Calculations on the orthorhombic PdS₂ (001)/double perovskite Ca₃WO₆ (001) interface with r²SCAN+rVV10 with HSE06 band edges yield a hole barrier from PdS₂ into Ca₃WO₆ of 1.70 eV and an electron barrier from Ca₃WO₆ into PdS₂ of -2.01 eV.

Calculations on the Mg_Cu defect in 2H-copper indium oxide (defect formation energy minimized over growth conditions) with r²SCAN with HSE06 band edges yield a defect formation energy E^f for a mid-gap Fermi level of 1.77 eV.

With WC, we obtain for Nb₃MoRu₂ in #123 a 589 nm reflectivity of 65.67 %, a refractive index at a wavelength of 589 nm of 4.097, a k (589 nm) of 4.665, a refractive index at a wavelength of 193 nm of 0.866 and a k (193 nm) of 3.003.

Calculations on TlPuGeS₄ in #2 with r²SCAN+rVV10 yield an EFG V_zz (Tl) of 5.11 ×10²¹ V/m², an EFG asymmetry parameter η at the Tl site of 0.80, an EFG V_zz (Ge) of -3.36 ×10²¹ V/m², an EFG asymmetry parameter η at the Ge site of 0.60, an absolute value of eQV_zz/h at the germanium nucleus of 15.9 MHz and a highest zero-field quadrupole resonance frequency of the Ge nuclei of 2.58 MHz.